Calculated properties

- Ta₀.₇₅Nb₀.₂₅ (No. 229), disordered solid solution: r2SCAN formation energy 0.0 eV per atom
- LiRh₄GaO₈ (No. 216), neutral rhodium-on-gallium antisite (Rh_Ga), 56-atom cell: rev-vdW-DF2 calculated widest gap near the Fermi level 0.418 eV, calculated gap between filled and empty levels 0.000 eV
- C-type yttrium sesquioxide, germanium replacing yttrium adjacent to an yttrium vacancy defect (Ge_Y–Vac_Y): HSE06 (remark: Ge_Y–v_Y(+2) can rearrange into a lower defect; the host may rearrange around Ge_Y–v_Y(+2); a lower state of Ge_Y–v_Y(+2) may be missing) net spin moment (charge +2) 2 μB
- Eu₃O(OH)₄ (No. 164): r2SCAN+rVV10 electrons per atom (filled shells, H 1s) 0.3, band centre from the Fermi level (filled shells, H 1s) -9.40 eV
- Na2Cr2PaS6 (C2/m): r2SCAN plasma frequency 0.84 eV, rms Fermi velocity 1.22 ×10⁵ m/s, resistivity times mean free path 98.5 ×10⁻¹⁶ Ω m², lowest plasma frequency 0.22 eV, highest plasma frequency 1.20 eV, resistivity times mean free path along best axis 52.5 ×10⁻¹⁶ Ω m²
- MgCoH3 (Pm-3m): r2SCAN energy above hull 44 meV/atom, cohesive energy 2.90 eV/atom, density 3.98 g/cm³
- CaCu₂Si₂N (No. 139): LDA lowest optical phonon at the zone centre (negative if imaginary) 119.9 cm⁻¹
- ordered W₀.₇₅Mo₀.₂₅Se₂ (No. 187): HSE06+SOC undoped Seebeck coefficient (a, 600 K) -94 μV/K
- MgRh₂Si (No. 225): r2SCAN interband ε2 (3 eV) 8.3, interband ε2 (5 eV) 5.4
- lithium chloride (No. 194): PBEsol calculated smallest direct gap 5.540 eV; vs experiment: LiCl (rock salt, Fm-3m): band gap 9.4 eV (mostly low-temperature values)
- SrAlO₃ (No. 221): PBEsol volume 11 Å³ per atom
- Hf₂MoB₂ (No. 71): r2SCAN formation energy -0.6 eV per atom
- V₅WRu₆ (No. 10): r2SCAN mean Bader charge (V) 1.10 e, mean Bader charge (W) 0.44 e, mean Bader charge (Ru) -0.99 e
- Au₆InSn (No. 65), +1.5% shear strain between [100] and [010]: PET-OMat-S (machine-learned potential) energy relative to the unstrained cell 0.199 meV/atom, shear stress 0.221 GPa
- Rb₂Sn₂O₃ (No. 166): r2SCAN shifted to the HSE06 gap calculated onset above band gap 0.02 eV, onset of direct absorption at 10 per μm 3.06 eV, direct absorption at 589 nm 4.4 per μm, efficiency of an ideal solar cell 0.5 μm thick by direct absorption 27.0 %
- Rb₂Mg(TeO₃)₂ (No. 166): r2SCAN energy above hull 24 meV/atom, cohesive energy 3.98 eV/atom, density 4.68 g/cm³, formation energy with spin-orbit coupling -1.715 eV/atom
- Mg₄Hf (No. 139): r2SCAN electrons per atom (filled shells, Hf 5d) 3.6, band centre from the Fermi level (filled shells, Hf 5d) -1.20 eV
- Pm-3m PrMg(111) on C2/m NbSb2(10-1): r2SCAN+rVV10 work of separation 2.35 J/m², shortest distance across 2.94 Å, contact potential -2.37 eV
- La₃InO₆ (No. 36), magnesium replacing lanthanum (Mg_La), site 8b at 0.2 0.39 0.04, in the growth that favours it most: r2SCAN with HSE06 band edges (remark: further charges may be stable) formation energy with Fermi level in mid gap 1.69 eV
- wurtzite gallium mononitride (No. 186), carbon replacing gallium adjacent to magnesium replacing gallium (C_Ga–Mg_Ga): r2SCAN binding energy (positive if they attract) (C_Ga(+2) + Mg_Ga(-1) → C_Ga–Mg_Ga(+1)) 1.40 eV, binding energy (positive if they attract) (C_Ga(+1) + Mg_Ga(-1) → C_Ga–Mg_Ga(0)) 0.71 eV
- GdAtBr2 (C2/m): r2SCAN+rVV10 formation energy -1.8 eV per atom
- Sr₅Si₂As (No. 140): r2SCAN shear modulus 26.3 GPa, Young's modulus 63.6 GPa, Poisson ratio 0.21, density 3.74 g/cm³, hydrostatic bulk modulus 35.6 GPa, universal anisotropy index 0.22
- Ba3SnO5 (I4/mcm), holes: r2SCAN+SOC highest power factor over relaxation time (300 K) 44 ×10¹⁰ W/(m K² s), highest power factor over relaxation time (600 K) 74 ×10¹⁰ W/(m K² s), highest power factor over relaxation time (900 K) 87 ×10¹⁰ W/(m K² s)
- glassy InGaZnO₄, silver replacing indium (Ag_In): HSE06 (remark: this method failed its lab check; a learned potential made the glass) standard deviation over sites of the transition level above valence band (+1/0) 0.34 eV, standard deviation over sites of the transition level above valence band (0/-1) 0.18 eV, standard deviation over sites of the transition level above valence band (-1/-2) 0.27 eV